| crystal | space group | system | functional | Seebeck coefficient at 900 K and a carrier concentration of 1e+18 cm⁻³ [μV K⁻¹] | Seebeck coefficient at 900 K and a carrier concentration of 1e+19 cm⁻³ [μV K⁻¹] | Seebeck coefficient at 900 K and a carrier concentration of 1e+20 cm⁻³ [μV K⁻¹] | Seebeck coefficient at 900 K and a carrier concentration of 1e+21 cm⁻³ [μV K⁻¹] |
|---|---|---|---|---|---|---|---|
| MgIn2Te4 | I-4 | electrons as charge carriers | HSE06 + spin-orbit coupling | -577 | -387 | -236 | -121 |